Compound & Symmetry & Functional & Remark & Result \\
\hline
tetragonal As1 Mn1 O6 Sr2 & I4/m, tetragonal & r2SCAN+U & - & gap slope with pressure -46.0 meV/GPa; calculated gap slope with log volume 7.03 eV; log moment slope with log volume 0.18; hydrostatic bulk modulus 153 GPa \\
triclinic Ba1 Co2 Cu1 F8 & P-1, triclinic & r2SCAN+U & - & gap slope with pressure -52.5 meV/GPa; calculated gap slope with log volume 2.00 eV; calculated least direct gap slope with log volume 1.94 eV; log moment slope with log volume 0.02; hydrostatic bulk modulus 38.2 GPa \\
triclinic F4 Zr1 & P-1, triclinic & r²SCAN & - & gap slope with pressure 10.5 meV/GPa; calculated gap slope with log volume -0.71 eV; calculated least direct gap slope with log volume -0.90 eV; hydrostatic bulk modulus 67.7 GPa \\
trigonal Al1 Si1 Te3 & P-31m, trigonal & r2SCAN+rVV10 & - & gap slope with pressure -70.4 meV/GPa; calculated gap slope with log volume 1.65 eV; calculated least direct gap slope with log volume 0.44 eV; hydrostatic bulk modulus 23.4 GPa \\
tetragonal Ag1 Ga1 Se4 Zn2 & I-42m, tetragonal & r²SCAN & - & gap slope with pressure 61.7 meV/GPa; calculated gap slope with log volume -3.82 eV; calculated least direct gap slope with log volume -3.82 eV; hydrostatic bulk modulus 62.0 GPa \\
orthorhombic C3H10Cd2N2Se2 & Cmc21, orthorhombic & r2SCAN+rVV10 & - & gap slope with pressure 69.9 meV/GPa; calculated gap slope with log volume -1.63 eV; calculated least direct gap slope with log volume -1.63 eV; hydrostatic bulk modulus 23.3 GPa \\
orthorhombic C8H18ClLiN2O4 & Fdd2, orthorhombic & r2SCAN+rVV10 & - & gap slope with pressure 70.1 meV/GPa; calculated gap slope with log volume -0.96 eV; calculated least direct gap slope with log volume -0.93 eV; hydrostatic bulk modulus 13.7 GPa \\
Cs3Nb2Cl9 & P63/mmc & r2SCAN+rVV10 & - & gap slope with pressure -32.1 meV/GPa; calculated gap slope with log volume 0.55 eV; calculated least direct gap slope with log volume 0.43 eV; log moment slope with log volume 0.08; hydrostatic bulk modulus 17.0 GPa \\
orthorhombic Ba5 Ga4 S7 Te4 & Imm2, orthorhombic & r2SCAN+rVV10 & - & gap slope with pressure 7.0 meV/GPa; calculated gap slope with log volume -0.27 eV; calculated least direct gap slope with log volume -0.27 eV; hydrostatic bulk modulus 38.7 GPa \\
trigonal Ac2 As1 H2 I1 & P-3m1, trigonal & r²SCAN & - & gap slope with pressure 27.3 meV/GPa; calculated gap slope with log volume -1.33 eV; calculated least direct gap slope with log volume 1.74 eV; hydrostatic bulk modulus 48.6 GPa \\
triclinic Br1 Er1 O4 W1 & P-1, triclinic & r²SCAN & 4f levels left out & gap slope with pressure -17.0 meV/GPa; calculated gap slope with log volume 1.02 eV; calculated least direct gap slope with log volume 1.49 eV; hydrostatic bulk modulus 60.3 GPa \\
cubic F6 K1 Sb1 & Ia-3, cubic & r²SCAN & - & gap slope with pressure 20.2 meV/GPa; calculated gap slope with log volume -0.40 eV; calculated least direct gap slope with log volume -0.82 eV; hydrostatic bulk modulus 19.8 GPa \\